With r²SCAN+rVV10, we obtain for Fm-3m Al(110) on P21/c Ca3WO6(10-1), fit 3 a closest atomic contact across the interface of 1.75 Å and a dipole-induced potential shift at the interface of 1.10 eV.
With r²SCAN+rVV10, we obtain for P-4m2 InGaP₂(001) [zincblende (100)] grown on I-42d ZnGeAs₂(100), lattice match 3 a minimum atom–atom separation across the interface of 2.32 Å.